Computed values

With r2SCAN+U, we obtain for LaCeO$_{2}$Cl$_{2}$ in P4mm, #99 an effective DOS N$_{v}$ (T = 300 K) of 9.1e+20 per cm³, a valence-band separation E$_{v1}$ − E$_{v2}$ within the VBM spin channel of 2.70 eV and a depth of the opposite-spin valence-band top below the VBM of 2.70 eV.
Calculations on GaCrVO6 in P42nm with r2SCAN+U yield an effective DOS N$_{v}$ (T = 300 K) of 4.7e+19 per cm³, a valence-band separation E$_{v1}$ − E$_{v2}$ within the VBM spin channel of 0.00 eV and a depth of the opposite-spin valence-band top below the VBM of 0.35 eV.
Calculations on NaMg2TiF8 in Cmmm with r2SCAN+U yield an effective DOS N$_{v}$ (T = 300 K) of 9.4e+20 per cm³.
Calculations on ScCrS3 in R-3 with r2SCAN yield an effective DOS N$_{v}$ (T = 300 K) of 1.6e+20 per cm³, a valence-band separation E$_{v1}$ − E$_{v2}$ within the VBM spin channel of 0.11 eV and a depth of the opposite-spin valence-band top below the VBM of 0.08 eV.